Simulation summary

With r2SCAN+D3(BJ), we obtain for Bi3Se4 (space group R-3m) (at 1.5 GPa) a dilatation ΔV/V of -3.925 %.